Simulation summary

## MoW3O6 (R3)
PBEsol results
cell volume V (hexagonal axes, 30 atoms): 312.9 Å³

## Cs2Pb2Cl3I3 (Pmmm, #47)
LDA results
unit cell volume: 398.4 Å³
number of atoms in the cell: 10
volume per atom: 39.84 Å³

## Au3Cu2Sn (R32)
HSEsol+SOC results
unit cell volume (hexagonal axes): 317.2 Å³
number of atoms in the cell: 18
volume per atom: 17.62 Å³

## AgSnTeSe (R3m, #160)
MACE-MPA-0 (machine-learned potential) results
volume of the conventional unit cell (hexagonal axes): 313.2 Å³
number of formula units Z: 3

## Sn3Ge7Si2 (Cm, #8)
PBEsol results
conventional cell volume (24 atoms): 598.2 Å³

## V5Ni3P4 (Pm, #6)
r2SCAN results
cell volume V (Z = 1): 141.6 Å³

## KBaHfNbO6 (F-43m, #216)
r2SCAN results
unit cell volume (Z = 4): 548.4 Å³

## B2NP (R3m, #160)
PBE results
conventional cell volume (hexagonal axes): 106.3 Å³
number of formula units Z: 3

## B2 MnV
CHGNet 0.3.0 (machine-learned potential) results
unit cell volume (2 atoms): 23.85 Å³

## Y2Ni3 (Cmce, #64)
OFR2 results
unit-cell volume: 339.5 Å³
number of formula units Z: 4

## Ta2RuPtAlSb (R3m, #160)
r2SCAN results
volume of the conventional unit cell (hexagonal axes): 340.7 Å³
number of formula units Z: 3

## Ba2ZrPbO6 (Fm-3m)
r2SCAN results
conventional cell volume (40 atoms): 611.8 Å³

## TmPd15In4 (P4/mmm)
r2SCAN results
unit cell volume: 322.4 Å³
number of formula units Z: 1

## stannic sulfide (I-42d, #122)
PET-OMAD-S (machine-learned potential) results
unit-cell volume (Z = 4): 328.3 Å³

## WC-type tantalum(IV) carbide
r2SCAN results
conventional cell volume (2 atoms): 23.04 Å³
volume per atom: 11.52 Å³

## KZnInCl4 (Pnma, #62)
r2SCAN+rVV10 results
cell volume V (28 atoms): 784.3 Å³
volume per atom: 28.01 Å³

## GeBiSbTe4 (P21/m)
r2SCAN+rVV10 results
volume of the unit cell (Z = 2): 447.5 Å³

## Si3GeN4O2 (P1, #1)
MACE-MPA-0+D3(BJ) (machine-learned potential) results
volume of the conventional unit cell: 123.5 Å³
number of formula units Z: 1

## InB2As3 (Imm2, #44)
PET-OMat-S (machine-learned potential) results
cell volume V: 216.6 Å³
number of formula units Z: 2
volume per atom: 18.05 Å³

## NaBaLaTeO6 (F-43m)
PBE results
conventional cell volume: 564.0 Å³
number of atoms in the cell: 40
volume per atom: 14.10 Å³

## Cs4Mg2Cd2AsP3 (Fmm2, #42)
r2SCAN results
cell volume V: 1444 Å³
number of formula units Z: 4

## Ta4CoAl (P4/mcc)
PBEsol results
volume of the conventional unit cell: 193.3 Å³
number of formula units Z: 2

## HfTiGeSi3 (C2, #5)
PBEsol results
unit-cell volume: 182.4 Å³
number of atoms in the cell: 12
volume per atom: 15.20 Å³

## Sc6CuAuIn4 (I4/mmm, #139)
SG4 results
unit-cell volume: 492.0 Å³
number of formula units Z: 2
volume per atom: 20.50 Å³

## Hg3SeTe2 (P6_3mc, #186)
WC results
unit cell volume: 391.1 Å³
number of atoms in the cell: 12

## LuInAl2O6 (R3)
MACE-MPA-0 (machine-learned potential) results
unit cell volume (hexagonal axes): 315.5 Å³
number of formula units Z: 3
volume per atom: 10.52 Å³

## hexagonal GST147 (P-3m1, #164)
LDA results
conventional cell volume: 363.5 Å³
number of atoms in the cell: 12

## CdMg3Zn2Se6 (P3m1)
LDA results
unit cell volume: 292.0 Å³
number of atoms in the cell: 12

## C6H2PO2F5 (P2_1, #4)
r2SCAN+rVV10 results
unit cell volume: 368.3 Å³
number of atoms in the cell: 32
volume per atom: 11.51 Å³

## L10 TiGa (P4/mmm, #123)
PBEsol results
unit cell volume (2 atoms): 30.16 Å³
volume per atom: 15.08 Å³

## Hg5S2Te3 (I-4m2, #119)
Stillinger-Weber (force field) results
unit-cell volume: 599.6 Å³
number of formula units Z: 2
volume per atom: 29.98 Å³

## ZrSe2 (Fm-3m)
GFN1-xTB (tight binding) results
unit cell volume: 277.9 Å³
number of formula units Z: 4